formula; space group; method; result
rock-salt ScSe; Fm-3m; PBEsol with the coupling to phonons; Sommerfeld constant γ 5.42 mJ/(mol K²)
TiPtGa; P6_3/mmc; DFT (r2SCAN); "G 60 GPa; Young's modulus 161 GPa"